Computed values

At the HSE06 level, Al5Fe6Mn (#65) shows a calculated energy gap of 0.0 eV.